We ran r2SCAN+rVV10 on the tin sulfide Sn2S3 [P2_1/m] (at 300 K) and found that its lattice thermal conductivity along the a axis within a single 100 nm grain is 0.77 W/m·K, its lattice thermal conductivity κ_L of an individual 100 nm crystallite along the b axis is 3.3 W/m·K and its lattice thermal conductivity κ_L of an individual 100 nm crystallite along the c axis is 0.99 W/m·K.

We ran r2SCAN+rVV10 on the bismuth scandium sulfide Bi3ScS6 [P2_1/m] (at 300 K) and found that its lattice thermal conductivity along the a axis within a single 100 nm grain is 0.49 W/m·K, its lattice thermal conductivity κ_L of an individual 100 nm crystallite along the b axis is 1.2 W/m·K and its lattice thermal conductivity κ_L of an individual 100 nm crystallite along the c axis is 0.63 W/m·K.

When CdBeS2 [Pna21] (at 300 K) is calculated with r2SCAN, the lattice thermal conductivity along the a axis within a single 100 nm grain is 2.7 W/m·K, the lattice thermal conductivity κ_L of an individual 100 nm crystallite along the b axis is 3.1 W/m·K and the lattice thermal conductivity κ_L of an individual 100 nm crystallite along the c axis is 3.0 W/m·K.

When the manganese iron fluoride Mn2FeF6 [P4_2/mnm] (at 300 K) is calculated with r2SCAN+U, the lattice thermal conductivity along the a axis within a single 100 nm grain is 4.3 W/m·K, the lattice thermal conductivity κ_L of an individual 100 nm crystallite along the b axis is 4.3 W/m·K and the lattice thermal conductivity κ_L of an individual 100 nm crystallite along the c axis is 5.7 W/m·K.

When the samarium nickel aluminum sulfide Sm3NiAlS7 [P6_3] (at 300 K) is calculated with r2SCAN, the lattice thermal conductivity along the a axis within a single 100 nm grain is 1.0 W/m·K, the lattice thermal conductivity κ_L of an individual 100 nm crystallite along the b axis is 1.0 W/m·K and the lattice thermal conductivity κ_L of an individual 100 nm crystallite along the c axis is 1.7 W/m·K.

When MgCaBaSbAs [Cmc2_1] (at 300 K) is calculated with r2SCAN+rVV10, the lattice thermal conductivity along the a axis within a single 100 nm grain is 1.8 W/m·K, the lattice thermal conductivity κ_L of an individual 100 nm crystallite along the b axis is 1.0 W/m·K and the lattice thermal conductivity κ_L of an individual 100 nm crystallite along the c axis is 1.7 W/m·K.

When the yttrium scandium nitride Y2ScN3 [P-3m1] (at 300 K) is calculated with r2SCAN, the lattice thermal conductivity along the a axis within a single 100 nm grain is 9.0 W/m·K, the lattice thermal conductivity κ_L of an individual 100 nm crystallite along the b axis is 9.0 W/m·K and the lattice thermal conductivity κ_L of an individual 100 nm crystallite along the c axis is 7.5 W/m·K.

When the indium chromium fluoride InCr2F6 [C2] (at 300 K) is calculated with r2SCAN+U, the lattice thermal conductivity along the a axis within a single 100 nm grain is 0.91 W/m·K, the lattice thermal conductivity κ_L of an individual 100 nm crystallite along the b axis is 0.93 W/m·K and the lattice thermal conductivity κ_L of an individual 100 nm crystallite along the c axis is 0.44 W/m·K.

When Mg2Cd2TeSe3 [C2] (at 300 K) is calculated with r2SCAN+rVV10, the lattice thermal conductivity along the a axis within a single 100 nm grain is 2.1 W/m·K, the lattice thermal conductivity κ_L of an individual 100 nm crystallite along the b axis is 2.2 W/m·K and the lattice thermal conductivity κ_L of an individual 100 nm crystallite along the c axis is 2.2 W/m·K.

We ran r2SCAN+rVV10 on In2SbP [I-42d] (at 300 K) and found that its lattice thermal conductivity along the a axis within a single 100 nm grain is 4.8 W/m·K, its lattice thermal conductivity κ_L of an individual 100 nm crystallite along the b axis is 4.8 W/m·K and its lattice thermal conductivity κ_L of an individual 100 nm crystallite along the c axis is 4.0 W/m·K.

When olivine Mn2GeO4 (at 600 K) is calculated with r2SCAN+U, the lattice thermal conductivity along the a axis within a single 100 nm grain is 1.2 W/m·K, the lattice thermal conductivity κ_L of an individual 100 nm crystallite along the b axis is 2.2 W/m·K and the lattice thermal conductivity κ_L of an individual 100 nm crystallite along the c axis is 2.1 W/m·K.

When CrMn3La3SrO12 [R3] (at 600 K) is calculated with r2SCAN+U, the lattice thermal conductivity along the a axis within a single 100 nm grain is 1.5 W/m·K, the lattice thermal conductivity κ_L of an individual 100 nm crystallite along the b axis is 1.5 W/m·K and the lattice thermal conductivity κ_L of an individual 100 nm crystallite along the c axis is 1.5 W/m·K.

We ran r2SCAN+U on the iron indium oxide FeIn2O4 [I4_1/amd] (at 300 K) and found that its lattice thermal conductivity along the a axis within a single 100 nm grain is 5.4 W/m·K, its lattice thermal conductivity κ_L of an individual 100 nm crystallite along the b axis is 5.4 W/m·K and its lattice thermal conductivity κ_L of an individual 100 nm crystallite along the c axis is 5.2 W/m·K.

When VSiO3 [C2/c] (at 600 K) is calculated with r2SCAN+U, the lattice thermal conductivity along the a axis within a single 100 nm grain is 5.9 W/m·K, the lattice thermal conductivity κ_L of an individual 100 nm crystallite along the b axis is 5.2 W/m·K and the lattice thermal conductivity κ_L of an individual 100 nm crystallite along the c axis is 8.2 W/m·K.

When the copper tin fluoride CuSnF6 [P-1] (at 300 K) is calculated with r2SCAN, the lattice thermal conductivity along the a axis within a single 100 nm grain is 3.5 W/m·K, the lattice thermal conductivity κ_L of an individual 100 nm crystallite along the b axis is 2.9 W/m·K and the lattice thermal conductivity κ_L of an individual 100 nm crystallite along the c axis is 4.4 W/m·K.